Within r²SCAN, Rb2PbGeBr6 (Pc) is found to have a signed distance to the hull of all other phases (positive above) of 7 meV per atom.
NiMn2Cl6 (Pnnm) was studied in r²SCAN+U+rVV10, where its volumetric mass density equals 3.36 g/cm3 and its signed distance to the hull of all other phases (positive above) equals 29 meV per atom.